Simulation summary

We ran r²SCAN on Hg₇Al [Fm-3m] and found that its volume of the unit cell (32 atoms) is 793.9 Å³.